delafossite YCuO2 (R-3m), +2.4% biaxial strain in the (0001) plane by PET-OMAD-S+D3(BJ) (machine-learned potential) => energy difference ΔE with respect to the unstrained lattice 10.41 meV/atom, average in-plane normal stress (+ tensile, − compressive) 4.522 GPa
Nb4H3S8 (P-6m2) by HSE => maximum absolute site-projected moment within Nb spheres 0.49 μB
Cu3PSe3S (110) (#8), half a plane of Cu termination above Se, Cu and S and, on the other side, half a plane of Cu termination above Se by r²SCAN => average surface energy 0.33 J/m², average of the principal surface stresses (mean of both faces, tension positive) -0.2 N/m
orthorhombic strontium bismuth niobate, electrons by r2SCAN with spin–orbit coupling => maximum power factor per unit relaxation time (PF/τ) at room temperature 9.0 ×10¹⁰ W/(m K² s), maximum power factor per unit relaxation time (PF/τ) at 600 K 19 ×10¹⁰ W/(m K² s), maximum power factor per unit relaxation time (PF/τ) at 900 K 28 ×10¹⁰ W/(m K² s)
Zn3TeS2 (#9), missing S atom, on the 4a site, fractional coordinates 0.4, 0.26, 0.64 by r2SCAN with HSE06 band edges => ZPL (h⁺ capture at q = +1) 1.65 eV, mean phonon energy ħω for hole capture at q = +1 13 meV, ΔEb (classical, nonradiative hole capture, q = +1) 0.11 eV
Ti2NiCu (Pmm2) by r²SCAN => main component Vzz of the EFG tensor at Ni 2.49 ×10²¹ V/m², asymmetry parameter of the electric field gradient at Ni 0.08, Ni quadrupolar coupling constant CQ (absolute value) 9.77 MHz, position of the highest-frequency peak in the nickel NQR spectrum 4.89 MHz, main component Vzz of the EFG tensor at Cu 0.66 ×10²¹ V/m², asymmetry parameter of the electric field gradient at Cu 0.77
Hf3SnSe5Te3 (#156) by HISS+SOC => calculated VBM–CBM gap 0.00 eV
TlBiMoO5 (#2) by r²SCAN => shear modulus μ 12 GPa, Young's modulus (Y) 31 GPa
Y(HCO2)3 (R3m) by r²SCAN (remark: signs depend on the cell's orientation) => piezoelectric matrix element d15 (strain-charge form) -5.6 pC/N, piezoelectric matrix element d22 (strain-charge form) 3.5 pC/N, piezoelectric matrix element d31 (strain-charge form) 0.5 pC/N, piezoelectric matrix element d33 (strain-charge form) -2.9 pC/N
ZrCrFe (C2/m) by r²SCAN => Curie temperature (Tc) 806 K, T_ord (mean field) 1450 K, magnon band width 625 meV
Li2La2Ge3 (#63) by r²SCAN => incompressibility 62 GPa
InxAl1−xAs (x = 0.5)/AlAs heterojunction grown on In0.0625Ga0.9375As(001) by HSE06 with spin–orbit coupling => conduction band offset Ec(second layer) − Ec(first layer) 0.0358 eV, valence band offset Ev(first layer) − Ev(second layer) 0.420 eV, calculated Eg(first layer) 1.52 eV, calculated Eg(second layer) 1.97 eV
Cs3Sc2CrTe6 (#12) by r2SCAN+rVV10 => modulus of the Cr atomic spin moment with SO coupling 3.24 μB, total spin moment (SOC included) 3.01 μB per formula unit
monoclinic bismuth chromite, calculated at 300 K by r2SCAN+U => phonon thermal conductivity in the a direction inside one 100 nm grain 2.5 W m⁻¹ K⁻¹, κL along b in a single 100 nm grain 2.7 W m⁻¹ K⁻¹, phonon thermal conductivity in the c direction inside one 100 nm grain 2.2 W m⁻¹ K⁻¹
ZrNbGe2Sb2 (P4mm), -1% biaxial strain in the (001) plane by GGA-PBEsol => lowest q = 0 optical phonon frequency ν_opt (minus sign if imaginary) 107.5 cm^-1
ZnBeMn2Ga4Mo3O16 (11-20) (#156) by r²SCAN => VBM depth below vacuum 5.07 eV
CaIn2B2O7 (#155), under an applied pressure of 2 GPa by HSE => volume 15.6 Å^3/atom
RbTl3F6 (#14) by r²SCAN => formation enthalpy -2.20 eV/atom
Sr8Ni (#225) by r²SCAN => formation enthalpy 0.00 eV/atom
BeAg2I4 (101) (#121), thickness t = 5.6 Å by HSE06+BSE => lowest direct exciton binding energy 1.266 eV, first bright exciton energy EX 2.719 eV
LiNi8Si2 (Immm) by r²SCAN => shear modulus μ 72 GPa, Young's modulus (Y) 192 GPa
HgCdTe2 (P-4m2), Li on Hg's site by DD-RSH-CAM => trap level Et − Ev (+/0) 0.01 eV, trap depth Ec − Et (+/0) 0.95 eV, trap level Et − Ev (0/−) 0.02 eV, trap depth Ec − Et (0/−) 0.94 eV
CoMn2O6 (#12) by r2SCAN with spin–orbit coupling => anisotropy constant K 0.29 MJ/m³, magnetocrystalline anisotropy energy 0.056 meV per magnetic atom, anisotropy field Ba 0.83 T, magnetic hardness parameter κ 0.69, theoretical (BH)_max 154 kJ/m³, spin magnetization 0.88 T
Ti2Ta2Ir (I4/mmm) by r²SCAN => density of states at the Fermi level 0.91 per eV per atom
Mg2Rh3In (Cmmm) by r²SCAN => main component Vzz of the EFG tensor at Mg -0.13 ×10²¹ V/m², asymmetry parameter of the electric field gradient at Mg 0.61, Mg quadrupolar coupling constant CQ (absolute value) 0.605 MHz, position of the highest-frequency peak in the magnesium NQR spectrum 0.171 MHz, main component Vzz of the EFG tensor at In 3.16 ×10²¹ V/m², asymmetry parameter of the electric field gradient at In 0.79
MnNi3Al2 (#164) by SevenNet-l3i5 (machine-learned potential) => elastic modulus C44 36.81 GPa, polycrystalline Poisson's ratio ν (Hill average) 0.394, longitudinal wave speed cL in a polycrystal 5.748 km/s, polycrystalline shear wave velocity 2.405 km/s, Debye temperature from elastic constants 353.0 K
FeIr electrode on amorphous Al2O3 by r2SCAN with HSE06 band edges (remark: a learned potential made the glass; doubtful) => barrier height ΦBp 3.57 eV
IrNiSn4 (#123) by PET-OMat-S (machine-learned potential) (remark: without LO-TO splitting) => highest-frequency Γ mode without LO–TO splitting 173 cm^-1
K3GaSe3 (#14) by r2SCAN+rVV10 => average volume of potassium atoms by Bader partitioning 22.7 Å3, average volume of gallium atoms by Bader partitioning 14.3 Å3, average volume of selenium atoms by Bader partitioning 43.3 Å3
2H-WSe2 (P63/mmc), W vacancy by r2SCAN+rVV10 with HSE06 band edges => trap level Et − Ev (0/−) 0.51 eV, trap depth Ec − Et (0/−) 0.99 eV, trap level Et − Ev (−/2−) 0.93 eV, trap depth Ec − Et (−/2−) 0.57 eV, trap level Et − Ev (2−/3−) 1.47 eV, trap depth Ec − Et (2−/3−) 0.03 eV
keithconnite (Pd20Te7) by r²SCAN => shear modulus μ 23 GPa, Young's modulus (Y) 66 GPa
Sc8CSe4S3 (R-3m) by r²SCAN => interband part of Im ε(ω) at a photon energy of 3 eV 4.6, interband part of Im ε(ω) at a photon energy of 5 eV 8.5